Computed values

r²SCAN shifted to the HSE06 gap run on Cr5NaSe8 (space group C2/m, no. 12) finished: principal refractive index at 589 nm (axis inclined 19° to c) = 2.68, RI at 589 nm (along b) = 3.24, refractive index at 589 nm in a direction 36° from the a axis = 3.62
r²SCAN+rVV10 shifted to the HSE06 gap run on SbICl6 (space group P-1, no. 2) finished: refractive index n at 25° from [010] (λ = 589 nm) = 1.87, refractive index at 589 nm in a direction 13° from the a axis = 2.08, principal refractive index at 589 nm (axis inclined 40° to c) = 2.50
r²SCAN+rVV10 shifted to the HSE06 gap run on C4H5NO2S2 (space group P2_12_12_1, no. 19) finished: n (E ∥ a, λ = 589 nm) = 1.90, RI at 589 nm (along b) = 1.97, refractive index along the c axis at 589 nm = 1.89
r²SCAN+U shifted to the HSE06 gap run on Tutton salt Rb2Mn(SO4)2·6H2O finished: refractive index at 589 nm nearly parallel to a* = 1.50, RI at 589 nm (along b) = 1.51, principal refractive index at 589 nm (axis inclined 5° to c) = 1.52 [measured: refractive index 1.4907 (single crystal, at 434 nm, middle principal value, 298 K, prism method)]